Simulation summary

Compound, Symmetry, Method, Specific heat at 300 K [J/(g K)]
Cu2GaAlS4, I-4, r²SCAN, 0.505